MgZn3SeTe2S (No. 6) by WC => volume of the conventional unit cell 201.6 Å³, number of atoms in the cell 8
tantalum arsenide (No. 63) by SevenNet-0 (machine-learned potential) => volume of the unit cell 415.2 Å³, number of atoms in the cell 24
2H-silicon carbide (No. 186) by Tersoff (force field) => volume of the unit cell 41.42 Å³, number of formula units Z 2
Pb3GeO (No. 74) by PBEsol => volume of the conventional unit cell 472.6 Å³, number of formula units Z 4
Nb2CoAl3 (No. 194) by r2SCAN => volume of the conventional unit cell (Z = 2) 175.9 Å³, volume per atom 14.66 Å³
NiHfS2 (No. 186) by r2SCAN => unit cell volume (Z = 2) 133.8 Å³, volume per atom 16.73 Å³
TlOH (Pnma) by vdW-DF-cx => volume of the conventional unit cell 178.1 Å³, number of atoms in the cell 12, volume per atom 14.84 Å³
PtPdNi2Ge4 (Pm) by PET-OMat-S (machine-learned potential) => volume of the unit cell (Z = 1) 122.7 Å³, volume per atom 15.34 Å³
Ti4Nb3 (I4/mmm) by r2SCAN => unit cell volume 245.0 Å³, number of atoms in the cell 14
La2MnPd3Ge4 (No. 115) by r2SCAN => cell volume V 196.3 Å³, number of formula units Z 1, volume per atom 19.63 Å³
Cr3CoNiGeC (No. 216) by r2SCAN => volume of the unit cell 1267 Å³, number of formula units Z 16, volume per atom 11.31 Å³
YAu2Si2 (No. 139) by optPBE-vdW => volume of the conventional unit cell (Z = 2) 189.3 Å³, volume per atom 18.93 Å³
ZrRuSi (No. 62) by PBEsol => conventional cell volume (Z = 4) 189.8 Å³, volume per atom 15.82 Å³
V6Mo3ZnRu2 (No. 71) by HSE03 => cell volume (24 atoms) 328.5 Å³
C16H12N8S2 (No. 2) by r2SCAN+D3(BJ)-ATM => unit-cell volume 391.1 Å³, number of atoms in the cell 38, volume per atom 10.29 Å³
alpha-cristobalite SiO2 (P41212) by r2SCAN-L => volume of the conventional unit cell 166.4 Å³, number of atoms in the cell 12
Fe2Ni7 (No. 162) by r2SCAN => cell volume V (9 atoms) 97.38 Å³, volume per atom 10.82 Å³
CsKTaCl6 (No. 119) by PET-OMat-S (machine-learned potential) => conventional cell volume (18 atoms) 563.5 Å³
LaBiN2Br2 (No. 25) by PBE+D3(BJ) => volume of the unit cell 153.9 Å³, number of atoms in the cell 6
B20 CoGe (P213) by r2SCAN => volume of the conventional unit cell (8 atoms) 96.56 Å³
Au3Sn (P-6m2) by PBE => cell volume V 79.20 Å³, number of atoms in the cell 4
AgW6Te6 (No. 12) by r2SCAN+rVV10 => conventional cell volume (Z = 2) 660.7 Å³
TiNb4Mo3 (No. 166) by PBEsol => unit cell volume (hexagonal axes) 393.8 Å³, number of atoms in the cell 24
Zn2GaNO2 (No. 36) by PET-OMat-S (machine-learned potential) => cell volume (Z = 4) 293.7 Å³
L12 Ag3Au by LDA => unit cell volume 64.74 Å³, number of atoms in the cell 4
Pd2In3 (No. 164) by r2SCAN => unit-cell volume (Z = 1) 99.80 Å³
Mo4N5 (No. 186) by r2SCAN => cell volume (18 atoms) 176.9 Å³
BaY (No. 187) by GAM => volume of the conventional unit cell 88.09 Å³, number of atoms in the cell 2, volume per atom 44.04 Å³
Nb5Pt (Cmmm) by PBEsol => unit cell volume (Z = 2) 203.9 Å³
K2NiF4-type K2MgF4 by r2SCAN => conventional cell volume (Z = 2) 205.7 Å³
BaMn2V2O8 (No. 142) by r2SCAN+U => volume of the conventional unit cell 1376 Å³, number of formula units Z 8, volume per atom 13.23 Å³
RhBiSe (No. 198) by r2SCAN+rVV10 => unit cell volume (12 atoms) 251.5 Å³, volume per atom 20.96 Å³